crystal	space group	theory	remark	result
V5Cr6Mn	#65	r2SCAN	-	E above hull 37 meV/atom; atomisation energy per atom 3.96 eV/atom; DOS at EF 0.69 per eV per atom; bare electronic specific heat coefficient γ 19.4 mJ/(mol K²); crystallographic density Dx 6.70 g/cm³
Zr2Nb4C3	#164	PBEsol+DMFT	-	coefficient of the T-linear term in the electronic heat capacity 18.639 mJ/(mol K²)
amorphous As25Se70S5	-	r²SCAN+rVV10	a learned potential made the glass	S_vib(300 K) 5.12 k_B per atom; zero-point energy 26.3 meV/atom
a-Sb22Se13Te65	-	r²SCAN+rVV10	a learned potential made the glass	S_vib(300 K) 6.06 k_B per atom; zero-point energy 17.1 meV/atom